Calculated properties

Calculations on Sr3Al4O9 (P-1) with r²SCAN yield a cell volume V (Z = 2) of 459.5 Å³ and a volume per atom of 14.36 Å³.